DFT results

r²SCAN with HSE06 band edges predicts that Mg vacancy in spinel MgSc2Se4 (Fd-3m) (in the growth that favours it most) has a ΔEf(q = +4) with the Fermi energy at the VBM of 1.60 eV, a ΔEf(q = +3) with the Fermi energy at the VBM of 1.28 eV, a ΔEf(q = +2) with the Fermi energy at the VBM of 1.07 eV, a ΔEf(q = +1) with the Fermi energy at the VBM of 2.29 eV and a ΔEf(q = -2) with the Fermi energy at the VBM of 2.68 eV.
r²SCAN with HSE06 band edges gives the Zr vacancy in Sr7Zr(BO3)6 (R-3, No. 148) (under the most favorable growth conditions for the defect) a ΔEf(q = +1) with the Fermi energy at the VBM of 5.84 eV, a ΔEf(q = -2) with the Fermi energy at the VBM of 9.13 eV, a ΔEf(q = -3) with the Fermi energy at the VBM of 9.99 eV and a ΔEf(q = -4) with the Fermi energy at the VBM of 12.96 eV.
r²SCAN with HSE06 band edges predicts that Sn replacing In in Sr2In2O5 (C2/m, No. 12) (under the most favorable growth conditions for the defect) has a ΔEf(q = +1) with the Fermi energy at the VBM of -2.15 eV and a ΔEf(q = 0) with the Fermi energy at the VBM of 0.86 eV.
r²SCAN with HSE06 band edges gives Zr replacing Y in YBS3O12 (C2/c, No. 15) (under the most favorable growth conditions for the defect) a ΔEf(q = +1) with the Fermi energy at the VBM of -2.17 eV, a ΔEf(q = 0) with the Fermi energy at the VBM of 2.38 eV and a ΔEf(q = -1) with the Fermi energy at the VBM of 9.79 eV.
r²SCAN with HSE06 band edges gives Al replacing C in B2CS (I-42d, No. 122) (under the most favorable growth conditions for the defect) a ΔEf(q = +3) with the Fermi energy at the VBM of 7.33 eV, a ΔEf(q = +2) with the Fermi energy at the VBM of 6.78 eV, a ΔEf(q = +1) with the Fermi energy at the VBM of 6.96 eV, a ΔEf(q = 0) with the Fermi energy at the VBM of 7.73 eV and a ΔEf(q = -1) with the Fermi energy at the VBM of 9.12 eV.
r²SCAN with HSE06 band edges predicts that Zr replacing Er in NdEr3S6 (P21/m, No. 11) (2e (0.68, 0.25, 0.0), under optimal growth conditions for forming this defect) (remark: further charges may be stable) has a ΔEf(q = +1) with the Fermi energy at the VBM of -1.47 eV and a ΔEf(q = 0) with the Fermi energy at the VBM of 0.29 eV.
r²SCAN with HSE06 band edges predicts that the Ag vacancy in AgInS2 (AIS) (R-3m, No. 166) (under the most favorable growth conditions for the defect) has a ΔEf(q = +1) with the Fermi energy at the VBM of 1.05 eV, a ΔEf(q = 0) with the Fermi energy at the VBM of 0.69 eV and a ΔEf(q = -1) with the Fermi energy at the VBM of 0.72 eV.
r²SCAN+rVV10 with HSE06 band edges predicts that a Ca-on-Y antisite in LiCaYBr6 (P-31c, No. 163) (under the most favorable growth conditions for the defect) (remark: further charges may be stable) has a ΔEf(q = +1) with the Fermi energy at the VBM of 1.98 eV, a ΔEf(q = 0) with the Fermi energy at the VBM of 1.55 eV and a ΔEf(q = -1) with the Fermi energy at the VBM of 2.91 eV.
r²SCAN with HSE06 band edges gives the Ag self-interstitial in Ag2GeS3 (Cmc21, No. 36) (under the most favorable growth conditions for the defect) a ΔEf(q = +1) with the Fermi energy at the VBM of -0.09 eV and a ΔEf(q = -1) with the Fermi energy at the VBM of 2.84 eV.
r²SCAN with HSE06 band edges gives the Ag vacancy in Ag2HgSiS4 (Pmn21, No. 31) (under the most favorable growth conditions for the defect) a ΔEf(q = +1) with the Fermi energy at the VBM of 0.81 eV, a ΔEf(q = 0) with the Fermi energy at the VBM of 0.86 eV and a ΔEf(q = -1) with the Fermi energy at the VBM of 0.93 eV.
r²SCAN with HSE06 band edges predicts that Ni on Mg's site in Ba2MgGe2O7 (P-421m) (in the growth that favours it most) has a ΔEf(q = +2) with the Fermi energy at the VBM of -2.05 eV, a ΔEf(q = +1) with the Fermi energy at the VBM of -1.74 eV, a ΔEf(q = -1) with the Fermi energy at the VBM of 5.76 eV and a ΔEf(q = -2) with the Fermi energy at the VBM of 11.19 eV.
r²SCAN with HSE06 band edges gives Li replacing Mg in spinel magnesium thioindate (under the most favorable growth conditions for the defect) (remark: further charges may be stable) a ΔEf(q = +3) with the Fermi energy at the VBM of -1.09 eV, a ΔEf(q = +1) with the Fermi energy at the VBM of 0.91 eV and a ΔEf(q = -1) with the Fermi energy at the VBM of 1.63 eV.